When CaCoSb2 (P4/nmm) is calculated with MACE-MPA-0 (machine-learned potential), the conventional cell volume is 189.5 Å³ and the number of formula units Z is 2.
We ran HSE06 on CeCoSi3 (Fmm2) and found that its volume of the unit cell is 310.4 Å³ and its number of atoms in the cell is 20.